Computed values

r2SCAN gives AlInS$_3$ (space group P6$_1$) an electric field gradient V$_{zz}$ at In of -4.21 ×10²¹ V/m², an asymmetry parameter η of the In EFG tensor of 0.39, a magnitude of e²qQ/h at the In site of 78.7 MHz, a highest zero-field quadrupole resonance frequency of the In nuclei of 13.0 MHz, an electric field gradient V$_{zz}$ at Al of -1.06 ×10²¹ V/m² and an asymmetry parameter η of the Al EFG tensor of 0.72.
r2SCAN+rVV10 gives CsGeS$_2$SeTl (space group C2/m) an electric field gradient V$_{zz}$ at Ge of 6.97 ×10²¹ V/m², an asymmetry parameter η of the Ge EFG tensor of 0.86, a magnitude of e²qQ/h at the Ge site of 33.0 MHz, a highest zero-field quadrupole resonance frequency of the Ge nuclei of 5.16 MHz, an electric field gradient V$_{zz}$ at Se of 33.9 ×10²¹ V/m² and an asymmetry parameter η of the Se EFG tensor of 0.10.
r2SCAN predicts that Al$_2$Ga$_9$Y$_3$ (space group Immm) has an electric field gradient V$_{zz}$ at Al of -1.22 ×10²¹ V/m², an asymmetry parameter η of the Al EFG tensor of 0.52, a magnitude of e²qQ/h at the Al site of 4.34 MHz and a highest zero-field quadrupole resonance frequency of the Al nuclei of 1.24 MHz.
r2SCAN gives CoN$_3$NpRb (space group P$\bar{1}$) an electric field gradient V$_{zz}$ at Rb of -7.23 ×10²¹ V/m², an asymmetry parameter η of the Rb EFG tensor of 0.66, a magnitude of e²qQ/h at the Rb site of 23.3 MHz, a highest zero-field quadrupole resonance frequency of the Rb nuclei of 12.5 MHz, an electric field gradient V$_{zz}$ at Co of 3.28 ×10²¹ V/m² and an asymmetry parameter η of the Co EFG tensor of 0.79.
r2SCAN gives Al$_2$Ir$_3$Ti (space group P4/mmm) an electric field gradient V$_{zz}$ at Ti of -0.77 ×10²¹ V/m², an asymmetry parameter η of the Ti EFG tensor of 0.00, a magnitude of e²qQ/h at the Ti site of 4.60 MHz, a highest zero-field quadrupole resonance frequency of the Ti nuclei of 0.986 MHz, an electric field gradient V$_{zz}$ at Al of -0.27 ×10²¹ V/m² and an asymmetry parameter η of the Al EFG tensor of 0.00.
r2SCAN gives Pd7InTe2 (space group I4/mmm) an electric field gradient V$_{zz}$ at In of -2.05 ×10²¹ V/m², an asymmetry parameter η of the In EFG tensor of 0.00, a magnitude of e²qQ/h at the In site of 38.3 MHz, a highest zero-field quadrupole resonance frequency of the In nuclei of 6.39 MHz, an electric field gradient V$_{zz}$ at Te of -1.11 ×10²¹ V/m² and an asymmetry parameter η of the Te EFG tensor of 0.00.
r2SCAN gives BaCuAgSn2 (space group I-4m2) an electric field gradient V$_{zz}$ at Ba of 1.26 ×10²¹ V/m², an asymmetry parameter η of the Ba EFG tensor of 0.00, a magnitude of e²qQ/h at the Ba site of 7.21 MHz, a highest zero-field quadrupole resonance frequency of the Ba nuclei of 3.61 MHz, an electric field gradient V$_{zz}$ at Cu of -0.56 ×10²¹ V/m² and an asymmetry parameter η of the Cu EFG tensor of 0.00.
r2SCAN gives CeB6 (space group Pm-3m) an electric field gradient V$_{zz}$ at B of -1.09 ×10²¹ V/m², an asymmetry parameter η of the B EFG tensor of 0.00, a magnitude of e²qQ/h at the B site of 1.07 MHz and a highest zero-field quadrupole resonance frequency of the B nuclei of 0.534 MHz.
r2SCAN+rVV10 gives I$_6$PaSn (space group C2/m) an electric field gradient V$_{zz}$ at Sn of 6.28 ×10²¹ V/m² and an asymmetry parameter η of the Sn EFG tensor of 0.09.
r2SCAN gives Ag$_3$GaZn$_2$ (space group Cmcm) an electric field gradient V$_{zz}$ at Zn of -3.21 ×10²¹ V/m², an asymmetry parameter η of the Zn EFG tensor of 0.83, a magnitude of e²qQ/h at the Zn site of 9.47 MHz, a highest zero-field quadrupole resonance frequency of the Zn nuclei of 2.58 MHz, an electric field gradient V$_{zz}$ at Ga of -1.60 ×10²¹ V/m² and an asymmetry parameter η of the Ga EFG tensor of 0.70.
r2SCAN predicts that AgKNpS$_3$ (space group Cmcm) has an electric field gradient V$_{zz}$ at K of 0.58 ×10²¹ V/m², an asymmetry parameter η of the K EFG tensor of 0.26, a magnitude of e²qQ/h at the K site of 0.844 MHz, a highest zero-field quadrupole resonance frequency of the K nuclei of 0.427 MHz, an electric field gradient V$_{zz}$ at Ag of -4.70 ×10²¹ V/m² and an asymmetry parameter η of the Ag EFG tensor of 0.16.
r2SCAN gives Cs3Er(AsO4)2 (space group P-3m1) an electric field gradient V$_{zz}$ at As of -5.14 ×10²¹ V/m², an asymmetry parameter η of the As EFG tensor of 0.00, a magnitude of e²qQ/h at the As site of 38.7 MHz and a highest zero-field quadrupole resonance frequency of the As nuclei of 19.3 MHz.
r2SCAN predicts that CaMgIn2 (space group Pnma) has an electric field gradient V$_{zz}$ at Ca of 0.77 ×10²¹ V/m², an asymmetry parameter η of the Ca EFG tensor of 0.64, a magnitude of e²qQ/h at the Ca site of 0.758 MHz, a highest zero-field quadrupole resonance frequency of the Ca nuclei of 0.155 MHz, an electric field gradient V$_{zz}$ at Mg of 0.53 ×10²¹ V/m² and an asymmetry parameter η of the Mg EFG tensor of 0.13.
r2SCAN predicts that Fe$_5$Ga$_2$Zn (space group I4/mmm) has an electric field gradient V$_{zz}$ at Zn of -5.14 ×10²¹ V/m², an asymmetry parameter η of the Zn EFG tensor of 0.00, a magnitude of e²qQ/h at the Zn site of 15.2 MHz, a highest zero-field quadrupole resonance frequency of the Zn nuclei of 4.55 MHz, an electric field gradient V$_{zz}$ at Ga of 4.70 ×10²¹ V/m² and an asymmetry parameter η of the Ga EFG tensor of 0.01.
r2SCAN gives Ca3MgO4 (space group Pmmm) an electric field gradient V$_{zz}$ at Mg of 0.97 ×10²¹ V/m², an asymmetry parameter η of the Mg EFG tensor of 0.63, a magnitude of e²qQ/h at the Mg site of 4.68 MHz and a highest zero-field quadrupole resonance frequency of the Mg nuclei of 1.32 MHz.
r2SCAN+rVV10 gives LaAcIn2Se4 (space group P2/m) an electric field gradient V$_{zz}$ at La of 3.02 ×10²¹ V/m², an asymmetry parameter η of the La EFG tensor of 0.19, a magnitude of e²qQ/h at the La site of 15.0 MHz, a highest zero-field quadrupole resonance frequency of the La nuclei of 3.21 MHz, an electric field gradient V$_{zz}$ at Ac of 8.57 ×10²¹ V/m² and an asymmetry parameter η of the Ac EFG tensor of 0.36.